DFT results

When Ba3Bi4O9 [R32] is calculated with DFT (r2SCAN), the calculated Eg is 1.78 eV.